Computed values

Calculations on NbW3S8 (Pmm2, orthorhombic) with r²SCAN+rVV10 yield a cell volume per atom of 18.4 Å3/atom.
With DFT (r2SCAN), we obtain for Th6TcPb2 (P-62m) a cell volume per atom of 29.8 Å3/atom.
With DFT (r2SCAN), we obtain for Zn2Cd3Se3Te2 (R3m, rhombohedral) a cell volume per atom of 28.7 Å3/atom.
Calculations on ZnSiPSb (Cc) (-1.5% biaxial strain in the (001) plane) with CHGNet 0.3.0 (machine-learned potential) yield a cell volume per atom of 23.5 Å3/atom.
Calculations on Si4AsN3O2 (Cc) (P1 order with 31% unlike pairs) with hybrid DFT (HSE06) yield a cell volume per atom of 13.3 Å3/atom.
Calculations on Ca3Zn2Ga (P4/mmm, tetragonal) ((100)-plane biaxial strain: -1%) with DFT (r2SCAN) yield a cell volume per atom of 24.1 Å3/atom.
With DFT (LDA), we obtain for GeBi2Sb2Te7 (P-3m1) (-1.5% uniaxial strain along [11-20]) a cell volume per atom of 30.9 Å3/atom.
With DFT (r2SCAN), we obtain for BaAgSn (P-6m2, hexagonal) a cell volume per atom of 31.5 Å3/atom.
Calculations on AgZn2O(BO3) (P2_1/c, monoclinic) with DFT (r2SCAN) yield a cell volume per atom of 13.8 Å3/atom.
With OFR2, we obtain for Rb2OsO4 (I-42m, tetragonal) a cell volume per atom of 24.0 Å3/atom.
Calculations on La5Rh2Ag (I4/mcm, tetragonal) with DFT (r2SCAN) yield a cell volume per atom of 28.6 Å3/atom.
Calculations on In3GaAs3Sb (Pm, monoclinic) (-1.5% axial strain in the [001] direction) with SOGGA11 yield a cell volume per atom of 28.8 Å3/atom.
With Stillinger-Weber (force field), we obtain for Zn4SeS2Te (Cm, monoclinic) a cell volume per atom of 22.9 Å3/atom.
With SevenNet-l3i5 (machine-learned potential), we obtain for TaNiGa (F-43m, cubic) a cell volume per atom of 15.6 Å3/atom.
Calculations on Cu2In3Si2 (C2/m) with PET-MAD-S 1.6 (machine-learned potential) yield a cell volume per atom of 18.7 Å3/atom.
With OFR2, we obtain for La2Al3Si (Pmm2, orthorhombic) a cell volume per atom of 23.8 Å3/atom.
With DFT (r2SCAN), we obtain for Sc4SiTe (C2/c, monoclinic) a cell volume per atom of 21.6 Å3/atom.
Calculations on Ta3Ir4Ag (P4/mmm) with MACE-MPA-0 (machine-learned potential) yield a cell volume per atom of 16.3 Å3/atom.
Calculations on Nb2N (Pnnm) with DFT (r2SCAN) yield a cell volume per atom of 13.5 Å3/atom.
Calculations on BeZn2Te3 (P3m1, trigonal) with HSEsol yield a cell volume per atom of 25.9 Å3/atom.
With r²SCAN+D3(BJ)-ATM, we obtain for Au2InSn (P-6m2, hexagonal) (superlattice with 3/3 periodicity) a cell volume per atom of 22.3 Å3/atom.
Calculations on La3FeSb (P4mm, tetragonal) with DFT (PBEsol) yield a cell volume per atom of 27.4 Å3/atom.
With r²SCAN+rVV10, we obtain for RbNa2CoV2O8 (P-3m1) a cell volume per atom of 12.6 Å3/atom.
Calculations on Au2AgAl (Imm2) with DFT (r2SCAN) yield a cell volume per atom of 16.7 Å3/atom.